Calculated properties

r²SCAN run on NaPb2IO6 (P21/c) finished: constant-volume heat capacity at 50 K = 61 J/(mol K), constant-volume heat capacity at 100 K = 108 J/(mol K), constant-volume heat capacity at 200 K = 168 J/(mol K), constant-volume heat capacity at 298 K = 201 J/(mol K), constant-volume heat capacity at 600 K = 234 J/(mol K), constant-volume heat capacity at 1000 K = 244 J/(mol K)
r²SCAN run on CuCr4GeS8 (F-43m) finished: constant-volume heat capacity at 50 K = 49 J/(mol K), constant-volume heat capacity at 100 K = 151 J/(mol K), constant-volume heat capacity at 200 K = 270 J/(mol K), constant-volume heat capacity at 298 K = 309 J/(mol K), constant-volume heat capacity at 600 K = 339 J/(mol K), constant-volume heat capacity at 1000 K = 346 J/(mol K)
r²SCAN+rVV10 run on C6ON2S4F (Cmc21) finished: constant-volume heat capacity at 50 K = 45 J/(mol K), constant-volume heat capacity at 100 K = 88 J/(mol K), constant-volume heat capacity at 200 K = 155 J/(mol K), constant-volume heat capacity at 298 K = 203 J/(mol K), constant-volume heat capacity at 600 K = 281 J/(mol K), constant-volume heat capacity at 1000 K = 319 J/(mol K)
r²SCAN+rVV10 run on RbNdS2 (R-3m) finished: constant-volume heat capacity at 50 K = 34.8 J/(mol K), constant-volume heat capacity at 100 K = 66.8 J/(mol K), constant-volume heat capacity at 200 K = 88.8 J/(mol K), constant-volume heat capacity at 298 K = 94.4 J/(mol K), constant-volume heat capacity at 600 K = 98.4 J/(mol K), constant-volume heat capacity at 1000 K = 99.2 J/(mol K)
r²SCAN+U run on YCrIrO6 (P-31c) finished: constant-volume heat capacity at 50 K = 23.4 J/(mol K), constant-volume heat capacity at 100 K = 63.9 J/(mol K), constant-volume heat capacity at 200 K = 130.5 J/(mol K), constant-volume heat capacity at 298 K = 169.2 J/(mol K), constant-volume heat capacity at 600 K = 207.0 J/(mol K), constant-volume heat capacity at 1000 K = 217.8 J/(mol K)
r²SCAN+rVV10 run on Ba2TeSe (R-3m) finished: constant-volume heat capacity at 50 K = 59.2 J/(mol K), constant-volume heat capacity at 100 K = 86.4 J/(mol K), constant-volume heat capacity at 200 K = 96.0 J/(mol K), constant-volume heat capacity at 298 K = 98.0 J/(mol K), constant-volume heat capacity at 600 K = 99.2 J/(mol K), constant-volume heat capacity at 1000 K = 99.6 J/(mol K)
r²SCAN run on Sn2O(CN2) (Pccn) finished: constant-volume heat capacity at 50 K = 33.0 J/(mol K), constant-volume heat capacity at 100 K = 63.6 J/(mol K), constant-volume heat capacity at 200 K = 96.0 J/(mol K), constant-volume heat capacity at 298 K = 112.2 J/(mol K), constant-volume heat capacity at 600 K = 132.0 J/(mol K), constant-volume heat capacity at 1000 K = 141.0 J/(mol K)
r²SCAN run on CuAlTeSe (I212121) finished: constant-volume heat capacity at 50 K = 34.4 J/(mol K), constant-volume heat capacity at 100 K = 63.2 J/(mol K), constant-volume heat capacity at 200 K = 86.0 J/(mol K), constant-volume heat capacity at 298 K = 92.8 J/(mol K), constant-volume heat capacity at 600 K = 98.0 J/(mol K), constant-volume heat capacity at 1000 K = 99.2 J/(mol K)
r²SCAN+rVV10 run on Ag2HgSiTeS3 (Cm) finished: constant-volume heat capacity at 50 K = 80.0 J/(mol K), constant-volume heat capacity at 100 K = 125.6 J/(mol K), constant-volume heat capacity at 200 K = 167.2 J/(mol K), constant-volume heat capacity at 298 K = 182.4 J/(mol K), constant-volume heat capacity at 600 K = 194.4 J/(mol K), constant-volume heat capacity at 1000 K = 197.6 J/(mol K)
r²SCAN run on NiAs-type MgSe finished: constant-volume heat capacity at 50 K = 12.2 J/(mol K), constant-volume heat capacity at 100 K = 30.6 J/(mol K), constant-volume heat capacity at 200 K = 43.4 J/(mol K), constant-volume heat capacity at 298 K = 46.8 J/(mol K), constant-volume heat capacity at 600 K = 49.0 J/(mol K), constant-volume heat capacity at 1000 K = 49.6 J/(mol K); vs experiment: MgSe (rock salt, Fm-3m): heat capacity 47.98 J/(mol K) (298 K)
r²SCAN+rVV10 run on Ag2ZnSnTe3S (Cm) finished: constant-volume heat capacity at 50 K = 95.2 J/(mol K), constant-volume heat capacity at 100 K = 150.4 J/(mol K), constant-volume heat capacity at 200 K = 183.2 J/(mol K), constant-volume heat capacity at 298 K = 192.0 J/(mol K), constant-volume heat capacity at 600 K = 197.6 J/(mol K), constant-volume heat capacity at 1000 K = 199.2 J/(mol K)
r²SCAN run on Tl2TiO3 (Pnma) finished: constant-volume heat capacity at 50 K = 49.2 J/(mol K), constant-volume heat capacity at 100 K = 76.2 J/(mol K), constant-volume heat capacity at 200 K = 108.6 J/(mol K), constant-volume heat capacity at 298 K = 124.8 J/(mol K), constant-volume heat capacity at 600 K = 141.6 J/(mol K), constant-volume heat capacity at 1000 K = 146.4 J/(mol K)